When a (100)-oriented Mg3PdGa3 surface (space group C2/m) (Mg-terminated, with Ga beneath) is calculated with r2SCAN meta-GGA, the workfunction is 3.97 eV.
We ran HSE06 hybrid DFT on NbPt (space group P4/mmm) and found that its lowest optical-branch frequency at the BZ center (negative for an imaginary mode) is 143.0 cm-1.
We ran r²SCAN+U on NiRhO4 (space group Cmmm) and found that its nickel site moment is 1.15 Bohr magnetons and its rhodium site moment is -0.40 Bohr magnetons.
We ran r2SCAN meta-GGA on Na8SF6 (space group R-3) and found that its volume is 15.3 Å³/atom.
When RbSrCO3F (space group P-6m2) ((10-10)-plane biaxial strain: -1%) is calculated with r2SCAN meta-GGA, the ΔE vs. the undeformed cell is 1.084 meV per atom and the ⟨σ∥⟩ (tension positive) is -1.073 GPa.
We ran r²SCAN+rVV10 on CsNa2Sn2Cl7 (space group Imm2) and found that its enthalpy of formation is -1.71 eV/atom.
We ran GGA-PBEsol on LuAu3As2 (space group C2/m) and found that its calculated band gap is 0.00 eV.
When NiSi3 (space group P2_1/m) is calculated with r2SCAN meta-GGA, the enthalpy of formation is -0.14 eV/atom.